monoclinic Ca2SnO2S2 (C2/m) by r2SCAN → cell volume (14 atoms) 253.5 Å³
hexagonal WPCl (P-6m2) by rev-vdW-DF2 → cell volume 104.9 Å³, number of formula units Z 2, volume per atom 17.48 Å³